Cd3Ni2SnO7 [R-3m], start: HSE06 by G0W0 from HSE06 → HSE06+G0W0 band gap 2.20 eV, spin-conserving Eg^dir (G0W0/HSE06) 2.31 eV, CBM exchange splitting (G0W0, HSE06 starting point) 0.00 eV, energy separation between spin-up and spin-down valence band maxima from one-shot GW on HSE06 0.00 eV